La2InBi4 (space group P-4m2)
functional: r²SCAN+rVV10
absorption cross section per unit volume of a small sphere in water from 400 to 700 nm: 13 μm²/μm³
absorption cross section per unit volume of a small sphere in water from 700 to 1350 nm: 6.2 μm²/μm³